Calculated properties

Compound & Symmetry & System & Theory & K0 [GPa] \\
\hline
Si6C8N3F15 & P3 & - & r²SCAN+rVV10 & 56 \\
indium(I) iodide & P6_3/mmc, #194 & lattice parameters set to LaI values & DFT-PBEsol & 30 \\
GaYN2 & P-4m2 & - & DFT-PBE & 132 \\
PdHg2Tl2Cl8 & C2/m, #12 & - & r²SCAN+rVV10 & 22 \\